When a (10-10)-oriented surface of Sr2PtIn6 (space group P-3m1) (17.1 Å thin film) is calculated with r2SCAN meta-GGA, the surface energy γ is 0.5 J/m².
When the (11-20) surface of Mg4CdSe5 (space group P3m1) is calculated with r2SCAN+rVV10, the surface energy γ is 0.6 J/m².